Simulation summary

Calculations on tetragonal Ti$_{2}$CoNi$_{9}$ [#123] with r2SCAN yield an abs. cross section per particle volume (small sphere in water, 400–700 nm) of 8.9 μm²/μm³ and an abs. cross section per particle volume (small sphere in water, 700–1350 nm) of 2.3 μm²/μm³.
With r2SCAN, we obtain for the (010) surface of MoRu2 [Cmcm] an E$_{vac}$ − E$_{F}$ of 4.4 eV.
With r²SCAN+rVV10, we obtain for tetragonal PaF$_{5}$ [#87] an EFG V$_{zz}$ (Pa) of 30.3 ×10²¹ V/m² and an EFG asymmetry parameter η at the Pa site of 0.00.
Calculations on trigonal Ca$_{2}$Ga$_{2}$O$_{2}$Se$_{3}$ [#164] with r²SCAN + spin-orbit coupling yield a spin-orbit-induced spin splitting in the valence band of 0.00 meV, a valence-band spin-splitting coefficient α of 0.00 eV Å, a conduction-band spin splitting Δ$_{c}$ of 0.00 meV and a conduction-band spin-splitting constant α of 0.00 eV Å.
With r2SCAN, we obtain for La3Ni2Ru [P4/mmm] a CIE L* of 79, a CIE a* of 0.00, a yellowness (b*) of 2 and a chroma C* of 2.
With r²SCAN+U, we obtain for triclinic LaAg$_{2}$CuF$_{8}$ [#2] a worst-axis resistivity scaling figure of merit ρ$_{0}$ × λ of 198 ×10⁻¹⁶ Ω m² and a charge-current spin polarization P$_{j}$ of 100 %.
With r2SCAN, we obtain for orthorhombic MnFeCo$_{6}$ [#38] an E$_{f}$ of -0.1 eV per atom.
Calculations on tetragonal C$_{29}$H$_{28}$O$_{4}$ [#82] with r²SCAN+rVV10 yield a theoretical minimum vertical gap between the valence and conduction bands of 3.98 eV.
With r²SCAN+rVV10, we obtain for rhombohedral CsSr$_{2}$Bi [#166] an E$_{f}$ of -0.5 eV per atom.
Calculations on orthorhombic SnTe$_{3}$ [#63] with r²SCAN+rVV10 yield an EFG V$_{zz}$ (Sn) of -2.57 ×10²¹ V/m² and an EFG asymmetry parameter η at the Sn site of 0.01.
With r2SCAN, we obtain for a (101)-oriented surface of orthorhombic Y$_{3}$RuGe$_{2}$ [#62] a surface energy γ of 1.0 J m⁻².
Calculations on MgGeAs$_{2}$(001) (I$\bar{4}$2d) on a Ba$_{2}$In$_{2}$O$_{5}$(100) (Ima2) substrate with r²SCAN+rVV10 with HSE06 band edges yield a hole barrier from MgGeAs$_{2}$ into Ba$_{2}$In$_{2}$O$_{5}$ of 1.43 eV and an electron barrier from Ba$_{2}$In$_{2}$O$_{5}$ into MgGeAs$_{2}$ of 0.76 eV.